In2GeSiO7 (Cm)
functional: PBE
unit cell volume (22 atoms): 284.3 Å³

monoclinic Na7LiO4 (Pm)
functional: r²SCAN
cell volume: 145.7 Å³
number of formula units Z: 1
volume per atom: 12.14 Å³

matlockite-type BaFCl
functional: PBEsol
unit-cell volume: 134.8 Å³
number of formula units Z: 2

orthorhombic Y3RhIr2Zn2Sn (Amm2)
functional: r²SCAN
cell volume V: 353.9 Å³
number of formula units Z: 2

cubic Fe2Co21B6 (Fm-3m)
functional: rSCAN
cell volume: 1114 Å³
number of formula units Z: 4

cubic sodium bismuthide
functional: PBEsol
volume of the unit cell (Z = 4): 438.4 Å³
volume per atom: 27.40 Å³

tetragonal HfSnSe4 (P-4m2)
functional: PBE
volume of the unit cell: 154.8 Å³
number of formula units Z: 1

triclinic ordered CuIn0.5Al0.5SeS (P1)
functional: r²SCAN
unit cell volume: 170.6 Å³
number of atoms in the cell: 8

hexagonal SrCdGe (P-6m2)
functional: PBE
cell volume V (3 atoms): 85.60 Å³

Ba3SrBi2In2S10 (Cm)
functional: r²SCAN
unit cell volume: 978.0 Å³
number of formula units Z: 2
volume per atom: 27.17 Å³

VNiSi (P-62m)
functional: r²SCAN
unit cell volume: 109.7 Å³
number of formula units Z: 3

Al4SbAs3 (P21)
functional: GFN1-xTB (tight binding)
cell volume V: 319.1 Å³
number of formula units Z: 2

NbMo (Pm-3m)
functional: LAK
conventional cell volume (Z = 1): 35.29 Å³

ZnWO4 (P2/c)
functional: PET-OMat-S+D3(BJ) (machine-learned potential)
unit cell volume (Z = 2): 136.0 Å³

hexagonal Fe6BGe2 (P-62m)
functional: PBEsol
volume of the unit cell: 98.99 Å³
number of atoms in the cell: 9
volume per atom: 11.00 Å³

tetragonal HfPdCu (I4mm)
functional: r²SCAN
unit cell volume (Z = 2): 95.40 Å³

tetragonal MnNiPd (I4mm)
functional: r²SCAN
cell volume V: 78.66 Å³
number of atoms in the cell: 6

skutterudite rhodium triantimonide
functional: OFR2
conventional cell volume: 792.0 Å³
number of formula units Z: 8
volume per atom: 24.75 Å³

Mg2SiTe4 (I-4)
functional: r²SCAN
unit cell volume (14 atoms): 460.7 Å³

orthorhombic Mg2Cd3AuCu2 (C222)
functional: vdW-DF-C09
unit cell volume (16 atoms): 271.2 Å³

tetragonal ordered Ge0.875Si0.125 (P-4m2)
functional: GFN1-xTB (tight binding)
unit cell volume (8 atoms): 192.3 Å³
volume per atom: 24.04 Å³

orthorhombic CaNb2O4 (Pnnm)
functional: r²SCAN
unit cell volume: 175.7 Å³
number of formula units Z: 2

NiPdSe (Pnma)
functional: r²SCAN
cell volume (12 atoms): 176.5 Å³
volume per atom: 14.71 Å³

trigonal SnTi2Te6 (P-31m)
functional: LDA
unit cell volume: 243.2 Å³
number of atoms in the cell: 9

rhombohedral NaSrTa2O6 (R-3)
functional: PBEsol
conventional cell volume (hexagonal axes): 750.6 Å³
number of atoms in the cell: 60

monoclinic Rh3P3I4Cl2 (Cm)
functional: rVV10
volume of the conventional unit cell (Z = 2): 598.7 Å³

trigonal yttrium oxyselenide (P-3m1)
functional: PBEsol
volume of the unit cell (Z = 1): 84.32 Å³

monoclinic ReFe2Al3 (P2/m)
functional: PET-OMat-S (machine-learned potential)
volume of the conventional unit cell: 77.35 Å³
number of formula units Z: 1

monoclinic BiCuS2 (P21/m)
functional: HSE06+D3
unit-cell volume: 166.8 Å³
number of formula units Z: 2

tetragonal SrAg2S2 (I4/mmm)
functional: PET-MAD-S 1.6+D3(BJ) (machine-learned potential)
unit-cell volume (10 atoms): 210.8 Å³

hexagonal SrGa2N2 (P63/mmc)
functional: r²SCAN
volume of the conventional unit cell (10 atoms): 143.4 Å³

IrO3 (R-3c)
functional: MACE-MPA-0 (machine-learned potential)
volume of the unit cell (hexagonal axes, 24 atoms): 273.1 Å³
volume per atom: 11.38 Å³